Compound	Symmetry	Method	Result
CsAlH4	I-4m2	MACE-MPA-0 (machine-learned potential)	unit cell volume (Z = 2) 225.6 Å³
SnO2	C2/c	rigid-ion Morse (force field)	cell volume (Z = 8) 402.6 Å³